* Mg2In5 in #139: r2SCAN meta-GGA ε1 at 633 nm -21, imaginary permittivity ε″ at 633 nm 42
* CsCrP2S7 in C2: PBEsol+U largest atomic spin magnetic moment 3.148 Bohr magnetons
* Nb2Co4P3 in #189: r2SCAN meta-GGA ΔHf -0.74 eV atom⁻¹
* La2Co3PdAs4 in P-4m2: r2SCAN meta-GGA ρ × λ (worst axis) 40.4 ×10⁻¹⁶ Ω m²
* sinhalite (MgAlBO4), (100) face: r2SCAN meta-GGA surface energy per unit area 1.50 J m-2
* beryllium oxide in #216: r2SCAN meta-GGA (remark: doubtful: two programs disagree under PBEsol) average linear CTE at room temperature 4.543 10⁻⁶/K, overall Grueneisen parameter (T = 300 K) 0.980 [observed: BeO (P63mc): linear thermal expansion coefficient = 9 10⁻⁶/K (mean value), Grüneisen parameter = 1.27]
* Ba2NiGa7 in P-4m2: r2SCAN meta-GGA unscreened free-carrier plasma energy ħω_p 4.07 eV, unscreened plasma energy (minimum over polarisation directions) 3.08 eV, lowest plasmon excitation energy 11.98 eV, Q_LSP (−ε′/ε″) at 633 nm 0.18, fraction of incident sunlight absorbed by an opaque specimen 40 %, visible light transmittance of a 10 nm film 23 %
* Co3RhGa4 in #47: r2SCAN meta-GGA ρ × λ (worst axis) 20.8 ×10⁻¹⁶ Ω m²
* Tl2PaW3O12 in #166: r2SCAN meta-GGA DOS(EF) (with SOC) 0.30 per eV per atom
* SrPbHgO2ICl in #8: r2SCAN meta-GGA cell volume per atom 24.9 A^3/atom
* MgNiSi in P4/nmm, (100) surface, 9.6 Å film: HSE06 hybrid DFT electronic density of states near the Fermi level (within about 0.2 eV) 0.440 states/eV per atom
* Rb3PdF5 in #127, p-type transport: r2SCAN+SOC (remark: The holes are so heavy that they may hop rather than move in bands, which the calculation assumes) max. power factor/τ (T = 300 K) 0.80 ×10¹⁰ W/(m K² s), max. power factor/τ (T = 600 K) 0.57 ×10¹⁰ W/(m K² s), max. power factor/τ (T = 900 K) 0.50 ×10¹⁰ W/(m K² s)